Computed values

We ran r²SCAN on Fe$_4$Sb$_{12}$Te (Im$\bar{3}$, cubic) and found that its energy above the hull (EAH) is 115 meV atom⁻¹, its cohesive energy E$_c$ is 2.93 eV atom⁻¹, its D(E$_F$) is 0.53 per eV per atom, its unrenormalized Sommerfeld coefficient γ$_0$ is 21.2 mJ/(mol K²), its theoretical density is 7.50 g/cm3 and its formation energy with SOC is 0.099 eV atom⁻¹.
When Hf3TiNi2 (Fd-3m) is calculated with r2SCAN, quasi-harmonic to first order, at constant pressure, with the electrons' part, if any, the C$_P$ (r²SCAN, T = 300 K) is 151.2 J/(mol K).
We ran a learned potential, harmonic, on a structure that the potential relaxed and DFT didn't on Ga2SbP (I-42d) and found that its upper-to-lower edge frequency ratio of the lowest phonon band gap (machine-learning potential, 1 if no gap) is 1.4, its zero-point energy from a machine-learned potential is 36.9 meV atom⁻¹ and its vibrational entropy at 298 K from a machine-learning potential is 126.0 J/(mol K).
When CuRhTa (Imm2, orthorhombic) is calculated with r²SCAN, the energy above the hull (EAH) is 21 meV atom⁻¹, the cohesive energy E$_c$ is 6.10 eV atom⁻¹, the D(E$_F$) is 0.58 per eV per atom, the unrenormalized Sommerfeld coefficient γ$_0$ is 4.08 mJ/(mol K²), the theoretical density is 13.41 g/cm3 and the formation energy with SOC is -0.340 eV atom⁻¹.
We ran PBEsol+DMFT on C$_8$CoFeSr$_6$ (P$\bar{1}$, triclinic) (lattice parameters set to Ba$_6$FeCoC$_8$ values) and found that its γ is 52.78 mJ/(mol K²).
We ran r2SCAN+rVV10 on Ge$_2$Se$_4$Si (P2$_1$/c, monoclinic) and found that its S$_{vib}$(50 K) is 43.4 J/(mol K), its S$_{vib}$(100 K) is 108.5 J/(mol K), its S$_{vib}$(200 K) is 202.3 J/(mol K), its S$_{vib}$(298 K) is 265.3 J/(mol K), its S$_{vib}$(600 K) is 382.2 J/(mol K) and its S$_{vib}$(1000 K) is 470.4 J/(mol K).
When Rh$_7$Sn$_6$Zr$_4$ (Im$\bar{3}$m, cubic) is calculated with r²SCAN, the energy above the hull (EAH) is 92 meV atom⁻¹, the cohesive energy E$_c$ is 5.42 eV atom⁻¹, the D(E$_F$) is 0.43 per eV per atom, the unrenormalized Sommerfeld coefficient γ$_0$ is 17.2 mJ/(mol K²), the theoretical density is 9.59 g/cm3 and the formation energy with SOC is -0.693 eV atom⁻¹.
We ran r²SCAN on Hf5ZrAl3 (P63/mcm) and found that its energy above the hull (EAH) is 44 meV atom⁻¹, its cohesive energy E$_c$ is 5.68 eV atom⁻¹, its D(E$_F$) is 0.79 per eV per atom, its unrenormalized Sommerfeld coefficient γ$_0$ is 16.65 mJ/(mol K²), its theoretical density is 9.89 g/cm3 and its formation energy with SOC is -0.321 eV atom⁻¹.
We ran r²SCAN on ZrTiZn4 (Pmmm) and found that its energy above the hull (EAH) is 66 meV atom⁻¹, its cohesive energy E$_c$ is 2.98 eV atom⁻¹, its D(E$_F$) is 0.64 per eV per atom, its unrenormalized Sommerfeld coefficient γ$_0$ is 9.00 mJ/(mol K²) and its theoretical density is 6.93 g/cm3.
When CePbPd (P$\bar{6}$2m, hexagonal) is calculated with r²SCAN, the energy above the hull (EAH) is 0.0 meV atom⁻¹, the cohesive energy E$_c$ is 4.42 eV atom⁻¹, the D(E$_F$) is 0.37 per eV per atom, the unrenormalized Sommerfeld coefficient γ$_0$ is 2.64 mJ/(mol K²) and the theoretical density is 10.29 g/cm3.
We ran r2SCAN+rVV10 on KPdPS4 (P42/mnm) and found that its heat capacity at 50 K and constant volume is 49.7 J/(mol K), its heat capacity at 100 K and constant volume is 89.6 J/(mol K), its heat capacity at 200 K and constant volume is 133.0 J/(mol K), its heat capacity at 298 K and constant volume is 151.2 J/(mol K), its heat capacity at 600 K and constant volume is 168.0 J/(mol K) and its heat capacity at 1000 K and constant volume is 172.2 J/(mol K).
We ran r²SCAN on RuZn (P4/nmm, tetragonal) and found that its energy above the hull (EAH) is 44 meV atom⁻¹, its cohesive energy E$_c$ is 3.96 eV atom⁻¹, its D(E$_F$) is 0.37 per eV per atom, its unrenormalized Sommerfeld coefficient γ$_0$ is 1.76 mJ/(mol K²) and its theoretical density is 10.23 g/cm3.
When frankdicksonite (barium fluoride) (BaF2) is calculated with r²SCAN, the S$_{vib}$(50 K) is 9.0 J/(mol K), the S$_{vib}$(100 K) is 30.3 J/(mol K), the S$_{vib}$(200 K) is 68.4 J/(mol K), the S$_{vib}$(298 K) is 95.4 J/(mol K), the S$_{vib}$(600 K) is 145.5 J/(mol K) and the S$_{vib}$(1000 K) is 183.3 J/(mol K). As measured, BaF2 (Fm-3m) has a standard entropy of 96 J/(mol K) (cubic).
When PtBi$_2$ with 5/16 of the Bi sublattice occupied by Pb is calculated with r²SCAN, the relative formation volume ΔV$_f$/V$_{elements}$ is -7.98 %, the formation energy is -0.246 eV/atom and the decomposition energy (compound minus competing phases) is 0.016 eV/atom.
We ran PBEsol+DMFT on Zr4NiPd3Bi4 (Fmm2) and found that its γ is 23.22 mJ/(mol K²).
We ran r²SCAN on VPdAu (I4mm) and found that its energy above the hull (EAH) is 25 meV atom⁻¹, its cohesive energy E$_c$ is 4.30 eV atom⁻¹, its D(E$_F$) is 0.42 per eV per atom, its unrenormalized Sommerfeld coefficient γ$_0$ is 3.00 mJ/(mol K²), its theoretical density is 12.61 g/cm3 and its formation energy with SOC is -0.244 eV atom⁻¹.
We ran r²SCAN on Cu$_4$Ge$_2$Sr (Cmmm, orthorhombic) and found that its energy above the hull (EAH) is 64 meV atom⁻¹, its cohesive energy E$_c$ is 3.81 eV atom⁻¹, its D(E$_F$) is 0.32 per eV per atom, its unrenormalized Sommerfeld coefficient γ$_0$ is 5.32 mJ/(mol K²) and its theoretical density is 6.95 g/cm3.
We ran PBEsol+DMFT on Ta2TiSiC4 (P3m1) (P3m1 order with 30% unlike pairs) and found that its γ is 8.312 mJ/(mol K²).
We ran r2SCAN, harmonic, at constant volume on OPdY$_3$ (Cmcm, orthorhombic) and found that its lattice specific heat at 298 K in the harmonic approximation (r2SCAN) is 118.5 J/(mol K).
When AuCHf$_2$ (P6$_3$/mmc, hexagonal) is calculated with r²SCAN, the energy above the hull (EAH) is 66 meV atom⁻¹, the cohesive energy E$_c$ is 6.72 eV atom⁻¹, the D(E$_F$) is 0.74 per eV per atom, the unrenormalized Sommerfeld coefficient γ$_0$ is 7.00 mJ/(mol K²), the theoretical density is 14.35 g/cm3 and the formation energy with SOC is -0.794 eV atom⁻¹.
We ran r²SCAN on CrCoRuGe (F-43m) and found that its energy above the hull (EAH) is 80 meV atom⁻¹, its cohesive energy E$_c$ is 4.72 eV atom⁻¹, its D(E$_F$) is 0.55 per eV per atom, its unrenormalized Sommerfeld coefficient γ$_0$ is 5.16 mJ/(mol K²) and its theoretical density is 9.43 g/cm3.
When IrNbRh$_2$ (P4/mmm, tetragonal) is calculated with r²SCAN, the energy above the hull (EAH) is 3 meV atom⁻¹, the cohesive energy E$_c$ is 6.72 eV atom⁻¹, the D(E$_F$) is 0.43 per eV per atom, the unrenormalized Sommerfeld coefficient γ$_0$ is 4.04 mJ/(mol K²), the theoretical density is 13.98 g/cm3 and the formation energy with SOC is -0.612 eV atom⁻¹.
When Fe$_6$Hf$_5$Sc (Immm, orthorhombic) is calculated with r²SCAN, the energy above the hull (EAH) is 95 meV atom⁻¹, the cohesive energy E$_c$ is 5.42 eV atom⁻¹, the D(E$_F$) is 0.19 per eV per atom, the unrenormalized Sommerfeld coefficient γ$_0$ is 5.3 mJ/(mol K²), the theoretical density is 11.63 g/cm3 and the formation energy with SOC is -0.110 eV atom⁻¹.
When CuRhScSi$_2$ (F222, orthorhombic) is calculated with PBEsol+DMFT, the γ is 7.745 mJ/(mol K²).
We ran r²SCAN on MoSb$_2$Ti$_8$ (Immm, orthorhombic) and found that its energy above the hull (EAH) is 77 meV atom⁻¹, its cohesive energy E$_c$ is 4.65 eV atom⁻¹, its D(E$_F$) is 0.63 per eV per atom, its unrenormalized Sommerfeld coefficient γ$_0$ is 16.4 mJ/(mol K²), its theoretical density is 6.10 g/cm3 and its formation energy with SOC is -0.268 eV atom⁻¹.
We ran r²SCAN on Mn$_4$ScSi$_2$ (P4$_2$/mnm, tetragonal) and found that its energy above the hull (EAH) is 34 meV atom⁻¹, its cohesive energy E$_c$ is 4.17 eV atom⁻¹, its D(E$_F$) is 0.60 per eV per atom, its unrenormalized Sommerfeld coefficient γ$_0$ is 9.80 mJ/(mol K²) and its theoretical density is 5.22 g/cm3.
When Ag$_3$Ba$_2$SnZn$_4$ (P$\bar{4}$m2, tetragonal) is calculated with r²SCAN, the energy above the hull (EAH) is 87 meV atom⁻¹, the cohesive energy E$_c$ is 2.44 eV atom⁻¹, the D(E$_F$) is 0.48 per eV per atom, the unrenormalized Sommerfeld coefficient γ$_0$ is 11.4 mJ/(mol K²), the theoretical density is 6.84 g/cm3 and the formation energy with SOC is -0.256 eV atom⁻¹.
When CaCu$_2$Ga (R$\bar{3}$m, rhombohedral) is calculated with r²SCAN, the energy above the hull (EAH) is 13 meV atom⁻¹, the cohesive energy E$_c$ is 3.47 eV atom⁻¹, the D(E$_F$) is 0.38 per eV per atom, the unrenormalized Sommerfeld coefficient γ$_0$ is 3.56 mJ/(mol K²) and the theoretical density is 5.20 g/cm3.
We ran r2SCAN with the coupling to phonons on Nb$_3$S$_4$ (P6$_3$/m, hexagonal) (spin-orbit: if heavy) and found that its r2SCAN electronic specific heat coefficient γ, including any spin-orbit correction is 18.12 mJ/(mol K²). When Nb3S4 (P63/m) is measured, the Sommerfeld coefficient is 13.58 mJ/(mol K²).
When SrP15 (P-1) is calculated with r2SCAN+rVV10, the energy above the hull (EAH) is 38 meV atom⁻¹, the cohesive energy E$_c$ is 3.62 eV atom⁻¹, the D(E$_F$) is 0.30 per eV per atom, the unrenormalized Sommerfeld coefficient γ$_0$ is 11.4 mJ/(mol K²) and the theoretical density is 2.71 g/cm3.
When KS$_2$Tb (R$\bar{3}$m, rhombohedral) is calculated with r2SCAN+rVV10, the S$_{vib}$(50 K) is 12.8 J/(mol K), the S$_{vib}$(100 K) is 43.2 J/(mol K), the S$_{vib}$(200 K) is 95.6 J/(mol K), the S$_{vib}$(298 K) is 132.0 J/(mol K), the S$_{vib}$(600 K) is 199.2 J/(mol K) and the S$_{vib}$(1000 K) is 249.6 J/(mol K).
We ran r²SCAN on Sc2Cr4Zn3C3 (C2/c) and found that its energy above the hull (EAH) is 0.0 meV atom⁻¹, its cohesive energy E$_c$ is 4.41 eV atom⁻¹, its D(E$_F$) is 0.36 per eV per atom, its unrenormalized Sommerfeld coefficient γ$_0$ is 10.1 mJ/(mol K²) and its theoretical density is 5.85 g/cm3.